Calculated properties

TiC (space group Fm-3m), N migration by the interstitial mechanism, rock-salt by r2SCAN => 3D migration barrier 2.90 eV
ordered Ga<sub>0.25</sub>Al<sub>0.75</sub>Sb (space group P-43m, #215), V<sub>Al</sub> migration, ion charge: 3, path: the easiest by HSE06 on a learned potential's paths => E<sub>m</sub> 1.76 eV
LaAlO3, W migration by the interstitial mechanism, rhombohedral, charge +2, unpaired electrons: 2 by r2SCAN (remark: If the spin changes on the way, to 0 unpaired electrons, the barrier in r2SCAN could be as low as 1.05 eV, or lower if opposite spins part; If the spin changes on the way, to 0 unpaired electrons, the barrier in HSE06 could be as low as 1.02 eV, or lower if opposite spins part; this method missed its lab check) => migration energy barrier in the [1 2 -1] direction 1.50 eV
4H-SiC, O interstitial migration, q = -2 by RPA+ on r²SCAN's orbitals (remark: r2SCAN's gap at that k-point is only 0.30 eV in one structure, and the RPA is unsure at small gaps; r2SCAN's own value at that k-point differs by 0.73 eV from that with the cell's usual sampling, so the defect's levels disperse or its state differs; this method missed its lab check) => diffusion barrier in the (0 0 1) plane 3.15 eV
hexagonal La<sub>2</sub>O<sub>3</sub>, vanadium interstitial migration, q = +2, unpaired electrons: 3 by HSE06 (remark: The lowest form's or the saddle's largest moves, in the smaller cell and then in HSE06, add up to over 0.8 Å, so HSE06's value is less sure) => migration energy in the (0 0 1) plane 1.76 eV
cuprite Cu<sub>2</sub>O, H interstitial migration, q = -1 by RPA+ on r²SCAN's orbitals (remark: The lowest form's or the saddle's largest moves, in the smaller cell and then in HSE06, add up to over 0.8 Å, so HSE06's value is less sure; this method missed its lab check) => 3D migration barrier 0.14 eV
rock-salt MgO, K interstitial migration, q = +1 by HSE06 (remark: The lowest form's or the saddle's largest moves, in the smaller cell and then in HSE06, add up to over 0.8 Å, so HSE06's value is less sure) => 3D migration barrier 1.23 eV
β-Si<sub>3</sub>N<sub>4</sub>, Ca interstitial migration, q = +2 by CCSD(T) embedded in RPA+ (remark: this method missed its lab check) => migration energy barrier in the [0 0 1] direction 0.14 eV
In<sub>4</sub>RhBa (space group Pmma, #51), In interstitial migration, path: the easiest by r²SCAN on a learned potential's paths => E<sub>m</sub> 0.13 eV
garnet Al<sub>5</sub>Y<sub>3</sub>O<sub>12</sub>, Zn interstitial migration, q = +2 by r2SCAN => 3D migration barrier 0.81 eV
monoclinic HfO<sub>2</sub>, Sn interstitial migration, q = +4 by HSE06 => migration energy in the (-1 0 2) plane 2.49 eV
wurtzite BeO, H interstitial migration, q = -1 by r2SCAN => migration energy in the (0 0 1) plane 1.37 eV, 3D migration energy E<sub>m</sub> (upper bound) 1.69 eV